{"compound": "MgSe", "space_group": "P4₂/mnm, No. 136", "method": "HSE06", "lowest optical phonon frequency at Γ (imaginary shown as negative) [cm^-1]": 29.92}
{"compound": "BaPtAg₂", "space_group": "R3m, No. 160", "method": "r2SCAN", "mean ε2 over 800–2500 nm (interband only, no Drude term)": 16}
{"compound": "IrRhZnAl", "space_group": "F-43m, No. 216", "system": "-2.4% biaxial strain in the (110) plane, other dimensions held", "method": "PBEsol", "lowest optical phonon frequency at Γ (imaginary shown as negative) [cm^-1]": 188.3}
{"compound": "La4CNCl2", "space_group": "P2/m", "method": "r2SCAN", "real part ε1 of the complex permittivity for 633 nm light": -0.67, "imaginary part of the dielectric function at 633 nm": 4.5}
{"compound": "orthorhombic perovskite MgTiO₃", "space_group": "Pnma, No. 62", "experiment": "MgTiO3 (geikielite, R-3): band gap 3.7 eV", "method": "HSE06", "calculated energy band gap [eV]": 4.0}
{"compound": "Cr₂MoSiO₆", "space_group": "P1, No. 1", "method": "r²SCAN+U", "energy above the ground-state hull [meV per atom]": 175, "crystal density [g/cm3]": 5.39}
{"compound": "YAg", "space_group": "R-3m, No. 166", "method": "PBEsol", "N(E) within ~0.4 eV of EF [states/eV per atom]": 0.803}
{"compound": "Mg₂Cu", "space_group": "Fddd, No. 70", "experiment": "a = 9.07 Å (oF48, on the paper's own axes)", "method": "PBEsol", "unit-cell parameter a [Å]": 5.225, "b-axis lattice constant [Å]": 8.917, "c-axis length [Å]": 18.150}
{"compound": "HfV2Se6", "space_group": "C2/m", "method": "r²SCAN+rVV10", "C11 [GPa]": 41.5, "C12 [GPa]": 18.5, "C13 [GPa]": 36.6, "C22 [GPa]": 120, "C23 [GPa]": 19.7, "C33 [GPa]": 58.8}
{"compound": "Ba₂YTiO₆", "space_group": "Fm-3m, No. 225", "method": "r2SCAN", "μ0M [T]": 0.079, "spin polarisation P(EF) [%]": -100}
{"compound": "Fr₂TlCrF₆", "space_group": "Fm-3m, No. 225", "method": "r²SCAN+U shifted to the HSE06 gap", "energy at which direct absorption first reaches 10 per micrometre [eV]": 6.60, "coefficient of direct absorption for 589 nm light [per μm]": 0.00, "maximum theoretical PV efficiency for a 0.5-micrometer-thick absorber (direct absorption only) [%]": 0.0}
{"compound": "M-NdNbO₄", "system": "at 300 K", "method": "r2SCAN", "intragrain lattice thermal conductivity along a for a grain size of 100 nm [W m-1 K-1]": 3.1, "κL ∥ b (within one 100 nm grain) [W m-1 K-1]": 2.5, "grain-interior phonon thermal conductivity parallel to c at 100 nm grain size [W m-1 K-1]": 3.5}
{"compound": "NaSrRuO4", "space_group": "I4mm", "method": "r2SCAN", "net magnetic moment μ [μ_B/atom]": 0.0}
{"compound": "AuCd-type MoPt", "system": "-1% uniaxial strain along [100]", "method": "LDA", "N(E) within ~0.2 eV of EF [states/eV per atom]": 0.756, "mean Fermi speed [10⁵ m/s]": 3.629}
{"compound": "Dy2OS2", "space_group": "P21/c", "method": "r2SCAN", "remark": "without LO-TO splitting", "highest optical phonon frequency at Γ [cm^-1]": 528}
{"compound": "HfZr₂TaSe₈", "space_group": "C2/m, No. 12", "system": "Cl(Se) center (site 4 of 4), 1 in 16", "method": "r²SCAN+D3(BJ)", "unit-cell parameter a [Å]": 25.63, "b-axis lattice constant [Å]": 3.671, "c-axis length [Å]": 6.375, "average bond length at the dopant site (3 nearest neighbors) [Å]": 2.667, "ΔV_atom/V_atom [%]": -0.779}
{"compound": "Zn₁₅Ge₁₆SbP₃₂", "space_group": "I-4, No. 82", "method": "r2SCAN", "E_form [eV per atom]": -0.2}
{"compound": "C₁₀H₂₀CdN₁₀O₁₀", "space_group": "P-1, No. 2", "method": "r²SCAN+rVV10", "C44 [GPa]": 18.7, "C55 [GPa]": 2.0, "C66 [GPa]": 3.7, "C14 [GPa]": 0.8, "C15 [GPa]": 0.3, "C16 [GPa]": 1.5}
{"compound": "Zr₁₆TlPbC₈Te₆", "space_group": "Amm2, No. 38", "method": "r2SCAN", "atomic volume [Å³ per atom]": 18}
{"compound": "Cs₂Ce₃S₆", "space_group": "C2/m, No. 12", "method": "r²SCAN+rVV10", "calculated insulating-spin bandgap [eV]": 2.80}
{"compound": "La3Co2Ga2", "space_group": "Immm", "method": "r2SCAN", "shortest Co–Co distance [Å]": 2.24, "NN Co–Ga separation [Å]": 2.49, "NN La–Co separation [Å]": 2.97, "NN La–Ga separation [Å]": 3.18}
{"compound": "CeInGa2I6", "space_group": "R3", "method": "r²SCAN+U", "μ0M [T]": 0.026}
{"compound": "LaGdN2", "space_group": "R-3m", "method": "HSE06", "calculated minimum direct energy gap [eV]": 0.93}
{"compound": "SrCa2O3", "space_group": "Immm", "method": "r2SCAN", "electron band mass [m0]": 0.41}